DFT results

| Compound | Space group | Theory | Volume of the conventional unit cell [Å³] | Number of atoms in the cell |
|---|---|---|---|---|
| CCa₆O₂Si | Fm3̄m | MACE-MPA-0 (machine-learned potential) | 818.6 | 40 |